{"formula": "Y2ZnSi3", "sg": "Imm2", "xc": "r²SCAN", "average vacancy-set energy [eV]": 1.02}